Calculated properties

At the r²SCAN+rVV10 level, ordered Sr₀.₇₅Ca₀.₂₅Br₂ (space group R3̄m, No. 166) shows a minimum calcium–bromine bond distance d_min of 2.93 angstrom and a minimum strontium–bromine bond distance d_min of 3.02 angstrom.